CdHgTe₂ (space group Cm, monoclinic); r2SCAN; unit cell volume 565.9 Å³; number of formula units Z 4
KLi2AsBr6 (space group R-3); PET-OMAD-S (machine-learned potential); unit cell volume (hexagonal axes) 903.7 Å³; number of formula units Z 3
AlIn₃P₃Sb (space group Cm, monoclinic); r2SCAN; unit cell volume 421.8 Å³; number of atoms in the cell 16
Cl₆PbTi (space group Pmma, orthorhombic); rVV10; unit cell volume 426.7 Å³; number of formula units Z 2
hexagonal close-packed Lu; HSE06; unit cell volume 61.11 Å³; number of atoms in the cell 2
AsNb (space group I4₁md, tetragonal); HISS+SOC; unit cell volume (Z = 4) 136.7 Å³
AuPt₄ (space group R3̄m, rhombohedral); PBEsol; unit cell volume (hexagonal axes, Z = 3) 231.0 Å³
Li5IrO5 (space group C2/m); r2SCAN; unit cell volume 204.4 Å³; number of atoms in the cell 22
Ba₂BiMg₄Sb₃ (space group P3̄m1, trigonal); r2SCAN; unit cell volume 659.8 Å³; number of atoms in the cell 20
CaGaHSi (space group P3m1, trigonal); r2SCAN; unit cell volume (4 atoms) 68.12 Å³
Ag₂Se₄SiSr (space group I4̄2m, tetragonal); HSE06; unit cell volume 405.6 Å³; number of formula units Z 2
GeFe2O4 (space group Fd-3m); LDA; unit cell volume 569.6 Å³; number of formula units Z 8
AlGe₂Sc (space group I4/mmm, tetragonal); r2SCAN; unit cell volume (16 atoms) 282.9 Å³
CoPtRh₆ (space group P4/mmm, tetragonal); r2SCAN; unit cell volume 109.6 Å³; number of formula units Z 1
IrCuSbAs (space group P3m1); PET-OMat-S (machine-learned potential); unit cell volume (Z = 1) 74.24 Å³
Cs₂MnO₁₃V₄ (space group I4mm, tetragonal); PBE+U; unit cell volume 783.6 Å³; number of formula units Z 2
B₂C₈N₈Zn (space group P3̄m1, trigonal); r²SCAN+rVV10; unit cell volume (Z = 1) 283.5 Å³
face-centered cubic Pd; PBEsol; unit cell volume (4 atoms) 58.50 Å³; volume per atom 14.63 Å³
Ba3SiO (space group Imma); PBEsol; unit cell volume (20 atoms) 590.2 Å³
W5Ta4 (space group C2/m); r²SCAN+D3(BJ)-ATM; unit cell volume (18 atoms) 298.7 Å³
Ti4GaN2 (space group P63/mmc); r2SCAN; unit cell volume (14 atoms) 177.8 Å³
F₃Tl (space group R3̄c, rhombohedral); r2SCAN; unit cell volume (hexagonal axes, 24 atoms) 376.3 Å³
K2AuCuS2 (space group C2/m); PET-OMat-S+D3(BJ) (machine-learned potential); unit cell volume 331.0 Å³; number of formula units Z 2
Mg₂Zr₃ (space group R3̄m, rhombohedral); r2SCAN; unit cell volume (hexagonal axes) 335.1 Å³; number of atoms in the cell 15
GeNi₂Ru (space group Fm3̄m, cubic); PBE; unit cell volume (16 atoms) 200.1 Å³
O₅Pb₂W (space group Cc, monoclinic); r2SCAN; unit cell volume 484.8 Å³; number of formula units Z 4
B₆Y (space group Pm3̄m, cubic); r2SCAN; unit cell volume (7 atoms) 68.39 Å³
Sb₂Se₇V (space group P1̄, triclinic); HSE06+D3; unit cell volume (Z = 2) 537.8 Å³
CNTi₄V₂ (space group P3̄m1, trigonal); r2SCAN; unit cell volume 104.3 Å³; number of atoms in the cell 8
Co₆Sn₃Ti₂Zr (space group Immm, orthorhombic); PBEsol; unit cell volume (24 atoms) 336.4 Å³; volume per atom 14.02 Å³
Be₂Ge (space group Fm3̄m, cubic); r2SCAN; unit cell volume (12 atoms) 153.8 Å³
MoSe₂Te₂Zr (space group Cm, monoclinic); PBE+D3(BJ); unit cell volume (12 atoms) 286.2 Å³; volume per atom 23.85 Å³